1. Sc$_2$Pd$_9$Te (P4/mmm): r²SCAN ρλ product along the least favorable axis 36.0 ×10⁻¹⁶ Ω m²
2. MgTiPd$_2$ (Fm$\bar{3}$m), keeping the MgHfPd$_2$ lattice: SevenNet-0 (machine-learned potential) softest optical mode frequency at q = 0 (negative if unstable) -34.68 cm-1
3. ZnIn$_2$Se$_4$ (P$\bar{3}$m1), (0001) facet: r2SCAN+rVV10 surface ionization potential 4.91 eV
4. Na4CrIr3S8 (R-3m): r2SCAN + SOC μ$_{orb}$ of Ir (spins ∥ a) -0.005 Bohr magnetons
5. NiAsSe (P213): r²SCAN (remark: metallic, and in good metals electrons carry most of the heat) electronic thermal conductivity from the Wiedemann–Franz law at 300 K 32 W m⁻¹ K⁻¹, B/G 1.78, longitudinal speed of sound 5.20 km/s, transverse sound velocity 2.94 km/s, average acoustic velocity 3.27 km/s, θ$_D$ 382 K, amorphous limit of the lattice thermal conductivity 0.95 W m⁻¹ K⁻¹
6. amorphous germanium-tellurium-selenium (28 at.% Ge, 48 at.% Te and 24 at.% Se): r2SCAN+rVV10 (remark: a learned potential made the glass; this method failed its lab check; its conductivities tend to be low) Allen–Feldman thermal conductivity κ$_{AF}$ at T = 100 K 0.122 W m⁻¹ K⁻¹, Allen–Feldman thermal conductivity κ$_{AF}$ at T = 150 K 0.127 W m⁻¹ K⁻¹, Allen–Feldman thermal conductivity κ$_{AF}$ at T = 200 K 0.129 W m⁻¹ K⁻¹, Allen–Feldman thermal conductivity κ$_{AF}$ at T = 250 K 0.130 W m⁻¹ K⁻¹, Allen–Feldman thermal conductivity κ$_{AF}$ at T = 400 K 0.131 W m⁻¹ K⁻¹, Allen–Feldman thermal conductivity κ$_{AF}$ at T = 500 K 0.131 W m⁻¹ K⁻¹
7. TlNdTe$_2$ (R$\bar{3}$m): r2SCAN+rVV10 (remark: 4f levels left out) pressure coefficient of the band gap dE_g/dP -157 meV/GPa, calculated slope of E$_g$ versus the natural logarithm of volume 5.36 eV, calculated hydrostatic deformation potential of the lowest direct gap (dE/d ln V) 3.55 eV, inverse volume compressibility 34.1 GPa
8. In$_2$AlN$_3$ (Cmc2$_1$): r²SCAN electronic contribution to the dielectric constant 6.09, ionic dielectric constant ε$_{ion}$ 4.95, refractive index 2.47, optical anisotropy Δn 0.021, sub-bandgap reflectance 0.179, high-frequency polarizability α$_∞$ 12.3 Å³ per formula unit
9. K$_2$AcLaSe$_4$ (P2/m): HSE calculated VBM–CBM gap 3.18 eV
10. SrLa5Se6 (C2/m): r2SCAN+rVV10 density of electronic states at ε$_F$ 0.51 per eV per atom
11. YPd$_2$B$_2$C (I4/mmm): r²SCAN elastic modulus c$_{11}$ 258 GPa, elastic modulus c$_{12}$ 155 GPa, elastic modulus c$_{13}$ 135 GPa, elastic modulus c$_{33}$ 283 GPa, elastic modulus c$_{44}$ 50.3 GPa, elastic modulus c$_{66}$ 123 GPa
12. Mg$_6$NiRh$_5$ (Immm): r²SCAN number of 3d electrons per nickel atom in filled states 9.1, centre of gravity of the occupied Ni 3d states with respect to the Fermi energy -1.18 eV, number of 4d electrons per rhodium atom in filled states 8.9, centre of gravity of the occupied Rh 4d states with respect to the Fermi energy -1.80 eV
13. WOCl$_4$ (P$\bar{1}$): DD-r2SCANH calculated minimum direct band gap 4.232 eV
14. Li$_2$Ni$_2$PdO$_6$ (C2/m): HSE size of the largest magnetic moment inside any nickel atomic sphere 0.89 Bohr magnetons, size of the largest magnetic moment inside any oxygen atomic sphere 0.11 Bohr magnetons
15. KZn2PuCl8 (R-3): r2SCAN+rVV10 total magnetic moment per atom 0.42 Bohr magnetons per atom
16. InAl3P2Sb2 (R3m): optB88-vdW (remark: without LO-TO splitting) highest-frequency Γ mode without LO–TO splitting 418 cm-1
17. NaTlNiF$_6$ (P$\bar{3}$1c): Boltzmann equation in the hybrid HSE06 (remark: without scattering by spins) ratio of largest to smallest principal lattice thermal conductivity at 300 K from the phonon Boltzmann equation at the HSE06 level 2.27, LTC in the most thermally resistive direction at 300 K from the phonon Boltzmann equation at the HSE06 level 0.81 W m⁻¹ K⁻¹, direction-averaged lattice thermal conductivity κ$_{lat}$ at 300 K from the HSE06 phonon BTE 1.51 W m⁻¹ K⁻¹
18. Au$_2$GeS$_3$ (Cmc2$_1$): r2SCAN+rVV10 and r2SCAN maximum longitudinal piezoelectric stress coefficient 0.10 C/m2, largest longitudinal piezoelectric charge coefficient 2.5 pC/N, max. piezo charge constant d (shear mode) 3.7 pC/N, hydrostatic piezoelectric strain coefficient (magnitude) 2.2 pC/N, longitudinal piezoelectric g constant maximised over direction 33.8 mV m/N, maximum thickness-mode electromechanical coupling coefficient k_t² 0.2 %
19. TaNiVS4 (Imma): r²SCAN calculated VBM–CBM gap 0.00 eV
20. C$_3$H$_6$N$_{10}$O$_3$ (P1), 4 GPa: PBEsol+D3(BJ) calculated VBM–CBM gap 1.06 eV
21. InGaSSe (R3m): rVV10 (remark: without LO-TO splitting) highest-frequency Γ mode without LO–TO splitting 289 cm-1
22. Ca$_2$CuZn$_4$Si$_3$ (P$\bar{4}$m2): r²SCAN magnitude of the Cu quadrupole coupling constant 9.33 MHz, highest Cu NQR frequency 4.67 MHz
23. TaS$_2$ (Fmm2): LDA (VWN) calculated VBM–CBM gap 0.00 eV
24. Ca3MoN3 (Cmcm): r2SCAN+U and PBEsol+U max. polar LO freq. 774 cm-1